According to r²SCAN, CsUO2(SeO3)Cl (space group P21/c, monoclinic) has a me* (DOS) of 30 mₑ, an effective density of states in the conduction band at 300 K of 4.1e+21 per cm³, an energy separation between the two lowest conduction bands of 0.00 eV, a valence-band hole effective mass of 5.7 mₑ, a hole DOS mass mdh of 5.6 mₑ and an effective density of states in the valence band at 300 K of 3.3e+20 per cm³.

According to r2SCAN+rVV10, C3H3Br2Cu2N3 (space group P63mc, hexagonal) has a me* (DOS) of 15 mₑ, an effective density of states in the conduction band at 300 K of 1.4e+21 per cm³, an energy separation between the two lowest conduction bands of 0.00 eV, a valence-band hole effective mass of 8.3 mₑ, a hole DOS mass mdh of 8.7 mₑ and an effective density of states in the valence band at 300 K of 6.5e+20 per cm³.

According to r²SCAN, germania (space group C2221, orthorhombic) has a me* (DOS) of 0.48 mₑ, an effective density of states in the conduction band at 300 K of 8.3e+18 per cm³, an energy separation between the two lowest conduction bands of 1.77 eV, a valence-band hole effective mass of 4.7 mₑ, a hole DOS mass mdh of 11 mₑ and an effective density of states in the valence band at 300 K of 9.7e+20 per cm³.

According to r²SCAN, LaZnAl11O19 (space group P63mc, hexagonal) has a me* (DOS) of 30 mₑ, an effective density of states in the conduction band at 300 K of 4e+21 per cm³, an energy separation between the two lowest conduction bands of 0.00 eV, a valence-band hole effective mass of 5.3 mₑ, a hole DOS mass mdh of 10 mₑ and an effective density of states in the valence band at 300 K of 7.9e+20 per cm³.

According to r2SCAN+rVV10, Sb2SiTe4 (space group R-3m, rhombohedral) has a me* (DOS) of 1.0 mₑ, an effective density of states in the conduction band at 300 K of 2.7e+19 per cm³, an energy separation between the two lowest conduction bands of 0.00 eV, a valence-band hole effective mass of 0.078 mₑ, a hole DOS mass mdh of 0.095 mₑ and an effective density of states in the valence band at 300 K of 7.3e+17 per cm³.

At the r2SCAN+rVV10 level, C16H17ClO4 (space group P-1, triclinic) shows a me* (DOS) of 6.9 mₑ, an effective density of states in the conduction band at 300 K of 4.5e+20 per cm³, an energy separation between the two lowest conduction bands of 0.01 eV, a valence-band hole effective mass of 17 mₑ, a hole DOS mass mdh of 11 mₑ and an effective density of states in the valence band at 300 K of 9e+20 per cm³.

At the r²SCAN level, FrZnH3 (space group P21/c, monoclinic) shows a me* (DOS) of 1.5 mₑ, an effective density of states in the conduction band at 300 K of 4.6e+19 per cm³, an energy separation between the two lowest conduction bands of 0.19 eV, a valence-band hole effective mass of 1.6 mₑ, a hole DOS mass mdh of 2.6 mₑ and an effective density of states in the valence band at 300 K of 1.1e+20 per cm³.

At the r2SCAN+U level, MnSnGeO5 (space group C2/c, monoclinic) shows a me* (DOS) of 0.32 mₑ, an effective density of states in the conduction band at 300 K of 4.5e+18 per cm³, an energy distance to the next-lowest conduction band with the same spin orientation of 2.65 eV, a valence-band hole effective mass of 10 mₑ, a hole DOS mass mdh of 7.8 mₑ and an effective density of states in the valence band at 300 K of 5.5e+20 per cm³.